DFT results

When rhombohedral Mg5ZnO6 (No. 155) is calculated with r2SCAN, the volume of the unit cell (hexagonal axes, Z = 3) is 396.2 Å³ and the volume per atom is 11.01 Å³.
We ran PBE on SnSi3 (Fmm2) and found that its conventional cell volume is 403.8 Å³, its number of formula units Z is 4 and its volume per atom is 25.24 Å³.
We ran r2SCAN on cubic RhPdBe2 (No. 225) and found that its unit cell volume (16 atoms) is 173.0 Å³ and its volume per atom is 10.81 Å³.
When GeSi5N8 (Pm) is calculated with PET-OMAD-S (machine-learned potential), the cell volume is 151.0 Å³ and the number of formula units Z is 1.
When monoclinic Hf2ZrScAl6 (No. 5) is calculated with r2SCAN, the unit-cell volume is 734.4 Å³ and the number of atoms in the cell is 40.
We ran BEEF-vdW on monoclinic YTaS4 (No. 10) and found that its conventional cell volume is 150.3 Å³, its number of atoms in the cell is 6 and its volume per atom is 25.06 Å³.
We ran r2SCAN on monoclinic ZrTi2Ni2Pd2As4 (No. 6) and found that its volume of the unit cell (11 atoms) is 176.9 Å³.
We ran r2SCAN on Rb2Ag2Zn (Immm) and found that its cell volume V (Z = 2) is 312.9 Å³.
We ran HSEsol on Cs2ZnTiS4 (Fddd) and found that its volume of the conventional unit cell (Z = 8) is 1947 Å³ and its volume per atom is 30.42 Å³.
We ran r2SCAN+rVV10 on orthorhombic AgSbTe (No. 62) and found that its unit cell volume is 391.2 Å³, its number of formula units Z is 4 and its volume per atom is 32.60 Å³.
We ran PBE on orthorhombic LaNiIn2 (No. 63) and found that its conventional cell volume is 756.2 Å³ and its number of atoms in the cell is 32.
We ran r2SCAN on SrAuZnSi2 (I-4m2) and found that its volume of the conventional unit cell is 192.6 Å³ and its number of formula units Z is 2.
When monoclinic MgZnW2O8 (No. 3) is calculated with PBEsol, the volume of the unit cell (12 atoms) is 131.3 Å³ and the volume per atom is 10.94 Å³.
We ran LDA on trigonal Rh2Ni (No. 164) and found that its unit cell volume (Z = 1) is 37.04 Å³ and its volume per atom is 12.35 Å³.
We ran r2SCAN on tetragonal Ti2NiZn (No. 99) and found that its cell volume (Z = 1) is 57.00 Å³ and its volume per atom is 14.25 Å³.
We ran PET-OMAD-S (machine-learned potential) on Cd2Zn6S6TeSe (Pm) and found that its volume of the conventional unit cell is 351.9 Å³ and its number of formula units Z is 1.